First-principles data

SrLiP (11-20) surface [P63/mmc], slab thickness = 6.5 Å by HSE06 -> computed bandgap 1.12 eV
InNbTe2O8 [Pca21], neutral missing Nb atom, at the Nb-rich extreme by r2SCAN -> formation energy before relaxation 19.24 eV, net magnetic moment change Δμ 1 Bohr magnetons
In2Te5(I) [Cc] by HSE06 + SOC -> intrinsic Seebeck coefficient along the direction of highest electrical conductivity at 600 K -310 uV/K, intrinsic Seebeck coefficient along the direction of highest electrical conductivity at 900 K -275 uV/K, thermoelectric power of the undoped crystal along its least conducting principal axis at 600 K -583 uV/K, thermoelectric power of the undoped crystal along its least conducting principal axis at 900 K -434 uV/K
CoPtZn2 [Fm-3m], Cu substituting for Zn, 1 in 16 by r2SCAN (remark: doubtful) -> energy of substitution -1.42 eV
Ga4Ca2SO7 [R3m] by r²SCAN-L -> conduction-band effective mass 0.30 mₑ
LiGeSe2 [P-1], H in an interstitial position, at the defect's most favorable μ limit by r²SCAN with HSE06 band edges (remark: further charges may be stable) -> formation energy at the VBM for charge state +1 0.18 eV, formation energy at the VBM for charge state -1 3.13 eV
β-Ta2N(0001)/rhombohedral InSe(0001) stack by r²SCAN+rVV10 -> minimum distance across the interface d_min 2.53 Å, interfacial dipole -0.28 eV
Bi2AuSe [R-3m] by r²SCAN+rVV10 -> computed bandgap 0.00 eV
TiFeSbO6 [P42nm] by HSE06 -> maximum absolute local magnetic moment on Fe (atomic-sphere integration) 4.08 Bohr magnetons
orthorhombic LaGaO3 [Pnma], Ga on La's site, in the growth that favours it most by r²SCAN with HSE06 band edges -> formation energy at the VBM for charge state 0 2.10 eV, formation energy at the VBM for charge state -1 6.00 eV, formation energy at the VBM for charge state -2 9.46 eV
SnBiSbO6 [P312], Zr on the Bi site by r²SCAN with HSE06 band edges -> N_unpaired (q = +1) 0.00, N_unpaired (q = 0) 1, N_unpaired (q = -1) 0.00
MgCaAsCl [R-3m] by r²SCAN+rVV10 -> mean atomic volume 24.3 Å3/atom
U7ThMn2N16 [P4/mmm] by HSE06 -> computed bandgap 0.00 eV
SnBa2SbP [P21/m], n-type conduction by HSE06 + SOC -> absolute Seebeck coefficient S(T = 600 K) at doping level N = 1e+18 cm⁻³ -166 uV/K, absolute Seebeck coefficient S(T = 600 K) at doping level N = 1e+19 cm⁻³ -208 uV/K, absolute Seebeck coefficient S(T = 600 K) at doping level N = 1e+20 cm⁻³ -91 uV/K
AgPd3 [Pm-3m], under biaxial strain of -2.25% in the (001) plane, other dimensions fixed by HSE06 -> lowest zone-center optical phonon frequency (negative if imaginary) 150.4 cm-1
MgCu2Al [P63/mmc] by r2SCAN -> interband contribution to ε_2 at 0.5 eV 19, interband contribution to ε_2 at 0.75 eV 16, interband contribution to ε_2 at 1 eV 9.7, interband contribution to ε_2 at 1.25 eV 8.3, interband contribution to ε_2 at 1.5 eV 14, interband contribution to ε_2 at 2 eV 30
body-centered tetragonal In by r2SCAN -> crystal density 7.23 g cm⁻³, energy relative to the most stable decomposition products -2 meV/atom, density of states at the Fermi energy 0.41 per eV per atom; vs expt.: density = 7.31 g/cm³ (A6, 298 K)
BaRh2 [Fd-3m] by r2SCAN -> interband contribution to ε_2 at 3 eV 11, interband contribution to ε_2 at 5 eV 8.1
Hf2Se5 [P21/m] by r²SCAN+rVV10 -> crystal density 7.30 g cm⁻³, energy relative to the most stable decomposition products 2 meV/atom, E_coh per atom 5.17 eV per atom
Cu4Hg2SnGeSe8 [Amm2] by HSE06 -> computed bandgap 0.40 eV
Pd3SmS4 [Pm-3n] by HSE06 (remark: 4f levels left out) -> computed bandgap 0.00 eV
ordered Hf0.75Ti0.25 [P63/mmc] by r2SCAN -> Re ε_r at 633 nm wavelength 3.3, ε_2 at 633 nm 27
rhombohedral Al4C3 [R-3m], -1.5% uniaxial strain along [1-100] by r2SCAN -> strain energy 2.488 meV/atom, tension-positive uniaxial stress -4.701 GPa
CuSO4·5H2O [P-1] by HSE06+D3 -> spin moment of copper 0.82 Bohr magnetons